{"formula": "Ba2Ag3Sn5", "sg": "P-4m2", "xc": "r2SCAN meta-GGA", "(ρλ)_max (worst transport axis) [×10⁻¹⁶ Ω m²]": 61.8}
{"formula": "MoIr on InP(001)", "xc": "r2SCAN with HSE06 band edges", "remark": "this method failed its lab check", "electron barrier height [eV]": 0.43, "hole barrier height [eV]": 0.91}
{"formula": "manganese rhodium iodide Mn2RhI6", "sg": "C2/m, #12", "xc": "r2SCAN+U+rVV10", "hole effective mass along the b axis [mₑ]": 0.40, "hole effective mass at 21° from [101] [mₑ]": 22}
{"formula": "In2Ga4Te3S3", "sg": "Cm", "case": "sheet, 2 layers", "xc": "r2SCAN+D3(BJ)-ATM", "remark": "doubtful", "surface electron affinity (EA) [eV]": 4.51}
{"formula": "Ba2In5P5", "sg": "Pnma", "case": "(100) surface, ending in Ba over Ba and P", "xc": "r2SCAN+rVV10", "outward relaxation of surface Ba atoms relative to the slab center [Å]": -0.31}
{"formula": "holmium copper sulfide HoCuS2", "sg": "Pnma, #62", "case": "Ho_{i} defect, in the growth environment that most promotes this defect", "xc": "r2SCAN with HSE06 band edges", "defect formation energy at the valence band maximum (q = +3) [eV]": -0.52, "defect formation energy at the valence band maximum (q = +2) [eV]": 1.14, "defect formation energy at the valence band maximum (q = +1) [eV]": 3.29, "defect formation energy at the valence band maximum (q = 0) [eV]": 5.66}
{"formula": "scandium copper beryllium phosphide ScCuBeP2", "sg": "P3m1, #156", "xc": "r2SCAN meta-GGA", "interband ε_2 at 3 eV": 12, "interband ε_2 at 5 eV": 9.3}
{"formula": "Au2Ga2Se3S", "sg": "C2", "case": "at 300 K", "xc": "r2SCAN meta-GGA", "κ-weighted median phonon group velocity for transport along the least conductive direction [km s⁻¹]": 0.75, "median lifetime of heat-carrying phonons along the direction of lowest thermal conductivity [ps]": 12}
{"formula": "ordered Hf0.5Zr0.5B2", "sg": "P6/mmm, #191", "xc": "HSE06 hybrid DFT", "E_f [eV/atom]": -1.10}
{"formula": "thallium chromium molybdenum oxide TlCrMo2O8", "sg": "P-3m1, #164", "xc": "r2SCAN+U", "average volume per atom [Å^3/atom]": 17.0}
{"formula": "MoTeSe", "sg": "P-6m2, #187", "xc": "r2SCAN+rVV10", "electron effective mass m* [mₑ]": 0.71}
{"formula": "lanthanum nickel osmium silicide La2Ni3OsSi4", "sg": "P-4m2, #115", "xc": "r2SCAN meta-GGA", "orbital-resolved DOS at E_F for La 5d (eV⁻¹ per La atom)": 0.55, "orbital-resolved DOS at E_F for La 4f (eV⁻¹ per La atom)": 0.056, "orbital-resolved DOS at E_F for Ni 3d (eV⁻¹ per Ni atom)": 0.25, "orbital-resolved DOS at E_F for Os 5d (eV⁻¹ per Os atom)": 0.48, "orbital-resolved DOS at E_F for Si 3p (eV⁻¹ per Si atom)": 0.23}